Computed values

r2SCAN run on Zr₆RuBi₂ in No. 157, sodium on the zirconium site (14-fold site), on 1 of 18 sublattice sites finished: energy of substitution = 1.6 eV
PBEsol run on thortveitite (Sc2Si2O7) in C2/m, Ta substituting for Sc, 1 in 6 finished: energy of substitution = 5.5 eV
HSE06 run on Hf3RhCu2Al3 in P31m, Ga substituting for Al, 1 in 9 finished: energy of substitution = 0.1 eV
vdW-DF-cx run on thortveitite-type In₂Ge₂O₇ in No. 12, chromium on the germanium site, on 1 of 8 sublattice sites (remark: doubtful: it includes the strain energy of another functional's geometry) finished: energy of substitution = -1.0 eV
optB88-vdW run on CrO₂F₂ in No. 14, vanadium on the chromium site, on 1 of 8 sublattice sites (remark: doubtful: it includes the strain energy of another functional's geometry) finished: energy of substitution = -0.5 eV
SevenNet-l3i5 (machine-learned potential) run on chalcopyrite AgInSe₂, molybdenum on the indium site, on 1 of 8 sublattice sites finished: energy of substitution = 1.9 eV
HSE06 run on MgSnO₂ in No. 25, antimony on the tin site (site 1 of 2), on 1 of 6 sublattice sites (remark: doubtful: it includes the strain energy of another functional's geometry) finished: energy of substitution = 1.7 eV
r2SCAN run on GeS₂ in No. 122, gold on the germanium site, on 1 of 10 sublattice sites finished: energy of substitution = 3.3 eV
r²SCAN+D3(BJ)-ATM run on rocksaline MgMoN₂, vanadium on the magnesium site, on 1 of 8 sublattice sites finished: energy of substitution = 1.3 eV
optB88-vdW run on chalcostibite CuSbS2 in Pnma, Au substituting for Sb, 1 in 8 (remark: doubtful: it includes the strain energy of another functional's geometry) finished: energy of substitution = 1.0 eV
r2SCAN run on HfFe₄Al₈ in No. 139, lead on the aluminum site (12-fold site), on 1 of 32 sublattice sites (remark: doubtful) finished: energy of substitution = 2.8 eV